Calculated properties

GdOBr [P4/nmm] / r2SCAN+rVV10 / phonon free energy at 50 K 41 meV per atom / phonon free energy at 100 K 37 meV per atom / phonon free energy at 200 K 19 meV per atom / phonon free energy at 298 K -9 meV per atom / phonon free energy at 600 K -136 meV per atom / phonon free energy at 1000 K -361 meV per atom
cubic GaLi [#227] / HSE06 with spin–orbit coupling / undoped conductivity σ divided by scattering time τ at 300 K 75 ×10¹⁸ per Ω m s / undoped conductivity σ divided by scattering time τ at 600 K 91 ×10¹⁸ per Ω m s / undoped conductivity σ divided by scattering time τ at 900 K 110 ×10¹⁸ per Ω m s
tetragonal Tc<sub>4</sub>RbO<sub>8</sub> [#87], u: 3.3, j: 0.41, double counting: following, bands: r2scan, kelvin: 600 / r2SCAN+DMFT at 600 K with U = 3.3 eV and J = 0.41 eV / magnetic-ion contribution to the states at the poorer edge of the DMFT gap (0 if there is no gap or a wide band sets it) 0.00 %
elpasolite YNaRb<sub>2</sub>F<sub>6</sub> [#225] / r2SCAN meta-GGA / principal component of the electric field gradient at the rubidium site 0.00 ×10²¹ V/m² / principal component of the electric field gradient at the sodium site 0.00 ×10²¹ V/m² / principal component of the electric field gradient at the yttrium site 0.00 ×10²¹ V/m² / principal component of the electric field gradient at the fluorine site 0.20 ×10²¹ V/m² / fluorine electric field gradient (EFG) asymmetry parameter 0.00
trigonal Sn<sub>3</sub>SSe<sub>3</sub>Te<sub>2</sub> [#156], P3m1 configuration, 12% heteroatomic pairs / HSE06+D3(BJ) / computed band gap E<sub>g</sub> 0.00 eV
monoclinic IrCd<sub>2</sub>Na<sub>2</sub>O<sub>6</sub> [#12] / r2SCAN meta-GGA / formation energy relative to the convex hull 47 meV per atom / cohesive energy (E<sub>coh</sub>) 3.81 eV atom⁻¹ / D<sub>calc</sub> 6.26 g cm⁻³ / formation energy per atom including spin-orbit coupling -1.233 eV atom⁻¹
tetragonal Tl<sub>3</sub>Sr<sub>5</sub> [#140] / r2SCAN meta-GGA / per-atom electron population of the occupied Tl(6s) states 1.7 / barycentre of the filled part of the Tl 6s band referenced to the Fermi energy -6.33 eV / per-atom electron population of the occupied Tl(6p) states 3.2 / barycentre of the filled part of the Tl 6p band referenced to the Fermi energy -0.96 eV
rhombohedral GaSc<sub>3</sub>O<sub>6</sub> [#148], temperature: 300 / HSE06 hybrid DFT / phonon thermal conductivity in the direction of highest conductivity at 300 K from HSE06 Boltzmann transport calculations 12.67 W/mK / average lattice thermal conductivity without isotope scattering at 300 K from the Boltzmann transport equation using HSE06 12.38 W/mK / four-phonon scattering fraction for heat-carrying phonons at 300 K (BTE, HSE06) 2.4 % / phonon mean free path at which the normalized cumulative κ<sub>L</sub> reaches 0.5 (BTE with HSE06, T = 300 K) 61.2 nm / 300 K lattice thermal conductivity (LTC) along a from the Peierls–Boltzmann equation using HSE06 12.67 W/mK / lattice thermal conductivity κ<sub>b</sub> at 300 K from HSE06 BTE calculations 12.67 W/mK